According to DFT (PBEsol), MgYAu2 (space group No. 194) has a conventional cell volume (8 atoms) of 164.7 Å³. According to r2SCAN+rVV10, C16H8Br2N2O2 (space group No. 14) has a conventional cell volume (60 atoms) of 651.2 Å³. According to MACE-MPA-0 (machine-learned potential), ordered HgS0.6Se0.4 (space group No. 160) has a conventional cell volume (hexagonal axes, 30 atoms) of 860.1 Å³. At the MACE-MPA-0+D3(BJ) (machine-learned potential) level, Hf2SnSiO8 (space group No. 6) shows a conventional cell volume of 135.6 Å³, a number of formula units Z of 1 and a volume per atom of 11.30 Å³.